DFT results

Formula & Space group & Functional & Result \\
\hline
orthorhombic BaCaZr$_{2}$O$_{6}$ & Cmmm, No. 65 & r2SCAN+rVV10 & unit-cell volume (20 atoms) 280.6 Å³ \\
orthorhombic SnZr$_2$HfO$_8$ & Amm2, No. 38 & MACE-MPA-0 (machine-learned potential) & cell volume (Z = 2) 280.1 Å³ \\